Calculated properties

At the DFT-PBE level, ordered Nb0.5Ta0.5W (space group P4/mmm) shows an elastic constant C13 of 176.6 GPa, an elastic constant C33 of 366.9 GPa, an elastic constant C44 of 71.10 GPa, a Poisson's ratio (Hill average) of 0.350, a longitudinal speed of sound in a polycrystal of 4.696 km/s and a transverse speed of sound in a polycrystal of 2.255 km/s.
According to DFT-PBEsol, ZnSiN2 (space group P3m1) has an elastic constant C13 of 92.94 GPa, an elastic constant C33 of 405.1 GPa, an elastic constant C44 of 73.69 GPa, a Poisson's ratio (Hill average) of 0.282, a longitudinal speed of sound in a polycrystal of 8.032 km/s and a transverse speed of sound in a polycrystal of 4.428 km/s.